{"formula": "Pt2In2B", "sg": "Immm", "xc": "PET-MAD-S 1.6 (machine-learned potential)", "cell volume [Å³]": 165.3, "number of atoms in the cell": 10, "volume per atom [Å³]": 16.53}
{"formula": "Sc2Pd2AgAu", "sg": "Amm2", "xc": "MS-PBEl", "cell volume V (Z = 2) [Å³]": 212.0}
{"formula": "Na2BaSiS4", "sg": "I-42m", "xc": "DFT-r2SCAN", "conventional cell volume [Å³]": 393.9, "number of formula units Z": 2, "volume per atom [Å³]": 24.62}
{"formula": "Ir2Rh3NiPt", "sg": "P-1", "xc": "DFT-HSE06", "volume of the conventional unit cell [Å³]": 188.8, "number of atoms in the cell": 14}
{"formula": "K2HgF4", "sg": "I4/mmm", "xc": "r²SCAN+rVV10", "unit cell volume (14 atoms) [Å³]": 267.3, "volume per atom [Å³]": 19.09}
{"formula": "Sr2MgNiSn6", "sg": "P-3m1", "xc": "DFT-r2SCAN", "volume of the conventional unit cell [Å³]": 268.1, "number of atoms in the cell": 10, "volume per atom [Å³]": 26.81}
{"formula": "MgSc2Se4", "sg": "P-42m", "xc": "SevenNet-0 (machine-learned potential)", "volume of the unit cell [Å³]": 208.6, "number of formula units Z": 1, "volume per atom [Å³]": 29.80}
{"formula": "Ni4InSb", "sg": "C2/m", "xc": "SOGGA11", "unit cell volume [Å³]": 181.9, "number of atoms in the cell": 12, "volume per atom [Å³]": 15.16}
{"formula": "GeTiO3", "sg": "P4mm", "xc": "PET-OMAD-S (machine-learned potential)", "cell volume (Z = 1) [Å³]": 62.33}
{"formula": "NaCl-type indium monoantimonide", "xc": "DFT-r2SCAN", "cell volume [Å³]": 225.6, "number of formula units Z": 4}
{"formula": "GaScAl2O6", "sg": "R3", "xc": "DFT-PBEsol", "unit cell volume (hexagonal axes, 30 atoms) [Å³]": 287.6, "volume per atom [Å³]": 9.588}
{"formula": "Ti2HfMoC4", "sg": "P2/m", "xc": "PET-OMat-S (machine-learned potential)", "unit-cell volume (8 atoms) [Å³]": 85.99}
{"formula": "CdHgTe2", "sg": "R-3m", "xc": "DFT-PBE", "cell volume (hexagonal axes) [Å³]": 348.0, "number of formula units Z": 3}
{"formula": "Rb2Sr(SeO4)2", "sg": "R-3m", "xc": "DFT-r2SCAN", "unit cell volume (hexagonal axes, Z = 3) [Å³]": 631.8}
{"formula": "LaPtCuGa", "sg": "R3m", "xc": "DFT-PBEsol", "unit-cell volume (hexagonal axes, 12 atoms) [Å³]": 238.1}
{"formula": "ordered CdSe0.5Te0.5", "sg": "P3m1", "xc": "DFT-PBEsol", "unit-cell volume [Å³]": 124.9, "number of atoms in the cell": 4}
{"formula": "half-Heusler HfPdSn", "sg": "F-43m", "xc": "PET-MAD-S 1.6 (machine-learned potential)", "unit-cell volume [Å³]": 252.1, "number of atoms in the cell": 12}
{"formula": "hcp scandium", "xc": "DFT-r2SCAN", "unit cell volume (2 atoms) [Å³]": 49.94, "volume per atom [Å³]": 24.97}
{"formula": "Rh4ZnSi2", "sg": "C2/m", "xc": "DFT-r2SCAN", "unit cell volume [Å³]": 193.8, "number of atoms in the cell": 14}
{"formula": "Al4PAs3", "sg": "Amm2", "xc": "PET-OMAD-S (machine-learned potential)", "cell volume V [Å³]": 356.0, "number of formula units Z": 2, "volume per atom [Å³]": 22.25}
{"formula": "RbPaO3", "sg": "Pm-3m", "xc": "r²SCAN+rVV10", "unit cell volume [Å³]": 83.40, "number of formula units Z": 1}
{"formula": "TiAuGa", "sg": "F-43m", "xc": "MS2", "conventional cell volume (12 atoms) [Å³]": 219.5}
{"formula": "HfSnS4", "sg": "C2/m", "xc": "PBE+D3(BJ)", "volume of the conventional unit cell [Å³]": 267.8, "number of formula units Z": 2}
{"formula": "LaAu3Si2", "sg": "P6/mmm", "xc": "DFT-r2SCAN", "conventional cell volume (Z = 1) [Å³]": 117.5}
{"formula": "BaCa2SeO6", "sg": "R-3", "xc": "MACE-MPA-0+D3(BJ) (machine-learned potential)", "cell volume V (hexagonal axes, Z = 3) [Å³]": 433.3, "volume per atom [Å³]": 14.44}
{"formula": "NaCa7", "sg": "Fm-3m", "xc": "DFT-r2SCAN", "volume of the conventional unit cell (Z = 4) [Å³]": 1367, "volume per atom [Å³]": 42.73}
{"formula": "Sn4STe3", "sg": "R-3m", "xc": "PET-OMAD-S (machine-learned potential)", "unit cell volume (hexagonal axes) [Å³]": 694.5, "number of atoms in the cell": 24, "volume per atom [Å³]": 28.94}
{"formula": "SiGe", "sg": "R-3m", "xc": "GFN1-xTB (tight binding)", "cell volume V (hexagonal axes) [Å³]": 276.3, "number of formula units Z": 6}
{"formula": "TiWCoPt", "sg": "Pmmm", "xc": "optPBE-vdW", "cell volume V (4 atoms) [Å³]": 57.51}
{"formula": "LaCoIrAsP", "sg": "C222", "xc": "DFT-PBEsol", "volume of the unit cell (20 atoms) [Å³]": 345.1}
{"formula": "InAl2GaAsBi3", "sg": "Pm", "xc": "r²SCAN+D4", "cell volume V [Å³]": 245.8, "number of formula units Z": 1}
{"formula": "BaZrAl4Si2Ge2", "sg": "P2/m", "xc": "MACE-MPA-0 (machine-learned potential)", "unit-cell volume (10 atoms) [Å³]": 214.4}